Calculated properties

DFT-r2SCAN run on ErNi4As2 in P42/mnm finished: phonon energy at which the cumulative resistivity at 77 K reaches 50% of its total = 15 meV
DFT-r2SCAN run on FeAl3Si2 in Pbcn finished: phonon energy at which the cumulative resistivity at 77 K reaches 50% of its total = 19 meV
PBEsol with spin–orbit coupling run on Zr5AlSn3 in P63/mcm finished: phonon energy at which the cumulative resistivity at 77 K reaches 50% of its total = 11 meV